{"formula": "Sb2Te3", "sg": "No. 164", "case": "mobile electrons", "xc": "HSE06+SOC", "Seebeck coefficient at 900 K (doping 1e+18 per cm³) [μV/K]": -28, "Seebeck coefficient at 900 K (doping 1e+19 per cm³) [μV/K]": -153, "Seebeck coefficient at 900 K (doping 1e+20 per cm³) [μV/K]": -168, "Seebeck coefficient at 900 K (doping 1e+21 per cm³) [μV/K]": -123}
{"formula": "Y2Se2S", "sg": "No. 63", "case": "mobile electrons", "xc": "r2SCAN+SOC", "remark": "The undoped crystal's own electrons and holes change the coefficient by 10 μV/K or more up to 10¹⁸ per cm³ at 900 K, and the second set's often at heavier doping and lower temperature too. Those values hang on the gap, and on giving electrons and holes the same relaxation time. r2SCAN usually makes a gap too narrow. HSE06 gives these bands a gap of 1.27 eV", "Seebeck coefficient at 900 K (doping 1e+18 per cm³) [μV/K]": -507, "Seebeck coefficient at 900 K (doping 1e+19 per cm³) [μV/K]": -373, "Seebeck coefficient at 900 K (doping 1e+20 per cm³) [μV/K]": -187}
{"formula": "fluornatrocoulsellite (Na3CaMg3AlF14)", "case": "hole transport", "xc": "r2SCAN+SOC", "remark": "The holes are so heavy that they may hop rather than move in bands, which the calculation assumes", "Seebeck coefficient at 900 K (doping 1e+18 per cm³) [μV/K]": 930, "Seebeck coefficient at 900 K (doping 1e+19 per cm³) [μV/K]": 732, "Seebeck coefficient at 900 K (doping 1e+20 per cm³) [μV/K]": 534, "Seebeck coefficient at 900 K (doping 1e+21 per cm³) [μV/K]": 337}
{"formula": "GaGeAsSe", "sg": "P3m1", "case": "electrons", "xc": "r2SCAN+SOC", "remark": "The undoped crystal's own electrons and holes change the coefficient by 10 μV/K or more up to 10¹⁸ per cm³ at 900 K, and the second set's often at heavier doping and lower temperature too. Those values hang on the gap, and on giving electrons and holes the same relaxation time. r2SCAN usually makes a gap too narrow. HSE06 gives these bands a gap of 1.10 eV", "Seebeck coefficient at 900 K (doping 1e+18 per cm³) [μV/K]": -400, "Seebeck coefficient at 900 K (doping 1e+19 per cm³) [μV/K]": -465, "Seebeck coefficient at 900 K (doping 1e+20 per cm³) [μV/K]": -280, "Seebeck coefficient at 900 K (doping 1e+21 per cm³) [μV/K]": -120}
{"formula": "D022 NbGa3", "case": "hole transport", "xc": "HSE06+SOC", "Seebeck coefficient at 900 K (doping 1e+18 per cm³) [μV/K]": 6, "Seebeck coefficient at 900 K (doping 1e+19 per cm³) [μV/K]": 6, "Seebeck coefficient at 900 K (doping 1e+20 per cm³) [μV/K]": 8, "Seebeck coefficient at 900 K (doping 1e+21 per cm³) [μV/K]": 30}
{"formula": "BaSn2F6", "sg": "C2/c", "case": "electrons", "xc": "r2SCAN+SOC", "Seebeck coefficient at 900 K (doping 1e+18 per cm³) [μV/K]": -752, "Seebeck coefficient at 900 K (doping 1e+19 per cm³) [μV/K]": -554, "Seebeck coefficient at 900 K (doping 1e+20 per cm³) [μV/K]": -355, "Seebeck coefficient at 900 K (doping 1e+21 per cm³) [μV/K]": -158}
{"formula": "SrLaI4", "sg": "No. 15", "case": "hole transport", "xc": "r2SCAN+SOC", "remark": "The undoped crystal's own electrons and holes change the coefficient by 10 μV/K or more up to 10²⁰ per cm³ at 300 K, up to 10²⁰ at 600 K and up to 10²⁰ at 900 K, and the second set's often at heavier doping and lower temperature too. Those values hang on the overlap, and on giving electrons and holes the same relaxation time. r2SCAN can close a real gap", "Seebeck coefficient at 900 K (doping 1e+18 per cm³) [μV/K]": 17, "Seebeck coefficient at 900 K (doping 1e+19 per cm³) [μV/K]": 17, "Seebeck coefficient at 900 K (doping 1e+20 per cm³) [μV/K]": 17, "Seebeck coefficient at 900 K (doping 1e+21 per cm³) [μV/K]": -2}
{"formula": "Ba4PtTi2O10", "sg": "No. 64", "case": "mobile electrons", "xc": "r2SCAN+SOC", "Seebeck coefficient at 900 K (doping 1e+18 per cm³) [μV/K]": -747, "Seebeck coefficient at 900 K (doping 1e+19 per cm³) [μV/K]": -549, "Seebeck coefficient at 900 K (doping 1e+20 per cm³) [μV/K]": -350, "Seebeck coefficient at 900 K (doping 1e+21 per cm³) [μV/K]": -149}
{"formula": "Ba3Sn2O7", "sg": "Cmmm", "case": "holes", "xc": "HSE06+SOC", "Seebeck coefficient at 900 K (doping 1e+18 per cm³) [μV/K]": 852, "Seebeck coefficient at 900 K (doping 1e+19 per cm³) [μV/K]": 654, "Seebeck coefficient at 900 K (doping 1e+20 per cm³) [μV/K]": 456, "Seebeck coefficient at 900 K (doping 1e+21 per cm³) [μV/K]": 266}
{"formula": "Ag2SO3", "sg": "P21/c", "case": "electrons", "xc": "HSE06+SOC", "Seebeck coefficient at 900 K (doping 1e+18 per cm³) [μV/K]": -759, "Seebeck coefficient at 900 K (doping 1e+19 per cm³) [μV/K]": -560, "Seebeck coefficient at 900 K (doping 1e+20 per cm³) [μV/K]": -362, "Seebeck coefficient at 900 K (doping 1e+21 per cm³) [μV/K]": -162}
{"formula": "Ba2LaSnS5", "sg": "Cmc21", "case": "holes", "xc": "HSE06+SOC", "Seebeck coefficient at 900 K (doping 1e+18 per cm³) [μV/K]": 4, "Seebeck coefficient at 900 K (doping 1e+19 per cm³) [μV/K]": 4, "Seebeck coefficient at 900 K (doping 1e+20 per cm³) [μV/K]": 3, "Seebeck coefficient at 900 K (doping 1e+21 per cm³) [μV/K]": -6}
{"formula": "LaCuSn", "sg": "P63/mmc", "case": "electrons", "xc": "r2SCAN+SOC", "remark": "The undoped crystal's own electrons and holes change the coefficient by 10 μV/K or more up to 10²¹ per cm³ at 300 K, up to 10²¹ at 600 K and up to 10²¹ at 900 K, and the second set's often at heavier doping and lower temperature too. Those values hang on the overlap, and on giving electrons and holes the same relaxation time. r2SCAN can close a real gap. HSE06 gives these bands no gap", "Seebeck coefficient at 900 K (doping 1e+18 per cm³) [μV/K]": -23, "Seebeck coefficient at 900 K (doping 1e+19 per cm³) [μV/K]": -24, "Seebeck coefficient at 900 K (doping 1e+20 per cm³) [μV/K]": -26, "Seebeck coefficient at 900 K (doping 1e+21 per cm³) [μV/K]": -39}